Computed values

Compound; Symmetry; Functional; Result
K5CoO2Te; P4/mmm; r²SCAN+rVV10; "calculated direct gap E_g^dir 0.73 eV; calculated E_g (with SOC) 0.70 eV"
SbP4O12; P-1; HSE06 hybrid DFT; "calculated direct gap E_g^dir 3.64 eV; calculated E_g (with SOC) 3.58 eV; calculated direct gap E_g,dir with spin-orbit coupling included 3.63 eV"
KBaCuBr4; P21/m; HSE06 hybrid DFT; "calculated direct gap E_g^dir 3.99 eV; calculated E_g (with SOC) 3.95 eV"
Cs3RbAg2Sb2; Pm; HSE06 hybrid DFT; "calculated direct gap E_g^dir 1.69 eV; calculated E_g (with SOC) 1.68 eV; calculated direct gap E_g,dir with spin-orbit coupling included 1.68 eV"
MgZrSe3; R3c; r²SCAN+rVV10; calculated direct gap E_g^dir 1.28 eV
NiCo3O8; Cmc21; HSE06 hybrid DFT; calculated direct gap E_g^dir 1.89 eV
Ag5BiF8; I-4; HSE06 hybrid DFT; "calculated direct gap E_g^dir 3.63 eV; calculated E_g (with SOC) 3.36 eV; calculated direct gap E_g,dir with spin-orbit coupling included 3.59 eV"
NaBrO3; P2_13; B3LYP; calculated direct gap E_g^dir 6.68 eV